Formula, Symmetry, Method, Result
Fr2PtH2, No. 139, GGA-PBEsol, unit cell volume (10 atoms) 260.0 Å³
CeRhAs, No. 62, revTPSS, unit cell volume 228.0 Å³; number of formula units Z 4; volume per atom 19.00 Å³
MnFeB2, No. 38, GGA-PBEsol, unit cell volume 63.35 Å³; number of formula units Z 2
SnGeO4, No. 65, PET-OMAD-S (machine-learned potential), unit cell volume 129.3 Å³; number of formula units Z 2